DFT results

CdTl₄P₄S (No. 160) by DFT-HSE06 -> unit cell volume (hexagonal axes) 811.1 Å³, number of atoms in the cell 30, volume per atom 27.04 Å³
Cd₃S₂Te (No. 156) by SevenNet-0 (machine-learned potential) -> unit cell volume 176.1 Å³, number of formula units Z 1
MgScGaO₄ (No. 160) by MACE-MPA-0+D3(BJ) (machine-learned potential) -> unit cell volume (hexagonal axes) 238.8 Å³, number of formula units Z 3
BaCa2P2 (P-3m1) by r2SCAN+rVV10 -> unit cell volume (5 atoms) 152.7 Å³, volume per atom 30.54 Å³
spinel CdFe₂O₄ by vdW-DF-cx -> unit cell volume (Z = 8) 653.0 Å³
vacancy-ordered double perovskite Cs₂PdBr₆ (No. 225) by DFT-PBEsol -> unit cell volume (36 atoms) 1182 Å³
Cu₂SnO₂ (No. 15) by PET-MAD-S 1.6 (machine-learned potential) -> unit cell volume (20 atoms) 273.3 Å³
Y2Zn2Se (R-3m) by DFT-r2SCAN -> unit cell volume (hexagonal axes) 331.8 Å³, number of formula units Z 3
KCdCoF₆ (No. 74) by PBE+U -> unit cell volume (36 atoms) 554.8 Å³
Pb₂SSe (No. 166) by WC -> unit cell volume (hexagonal axes) 330.6 Å³, number of atoms in the cell 12
IrPtGe₂ (No. 31) by PET-OMat-S (machine-learned potential) -> unit cell volume (Z = 2) 130.9 Å³
SrCaMgF₆ (No. 163) by DFT-r2SCAN -> unit cell volume (18 atoms) 272.9 Å³
MgSb₂O₆ (No. 162) by DFT-r2SCAN -> unit cell volume 104.7 Å³, number of formula units Z 1
Mg₃Y₃PtCu₂ (No. 189) by DFT-r2SCAN -> unit cell volume 192.8 Å³, number of atoms in the cell 9
MgInZr8Cu2 (I4/mmm) by DFT-HSE06 -> unit cell volume (Z = 2) 507.1 Å³
Y₅Ir₄Ni (No. 123) by SevenNet-l3i5 (machine-learned potential) -> unit cell volume (Z = 1) 202.5 Å³
In₂AsO₅ (No. 2) by DFT (LDA) -> unit cell volume 206.1 Å³, number of atoms in the cell 16
rock-salt KBr (No. 225) by HSEsol -> unit cell volume (8 atoms) 281.0 Å³
Fe₆CoNi₅Pt₂ (No. 38) by DFT-PBEsol -> unit cell volume 324.7 Å³, number of formula units Z 2
SnSi₃ (No. 42) by DFT-PBE -> unit cell volume (16 atoms) 403.3 Å³
Ga2PSb (R3m) by DFT-PBEsol -> unit cell volume (hexagonal axes) 290.0 Å³, number of formula units Z 3
Pb₂ZrSnO₆ (No. 160) by DFT-r2SCAN -> unit cell volume (hexagonal axes, 30 atoms) 425.6 Å³
Ca₃Fe₃SbSi₂O₁₄ (No. 150) by DFT-HSE06 -> unit cell volume 291.2 Å³, number of formula units Z 1
Nb (No. 66) by PET-MAD-S 1.6 (machine-learned potential) -> unit cell volume (12 atoms) 222.0 Å³, volume per atom 18.50 Å³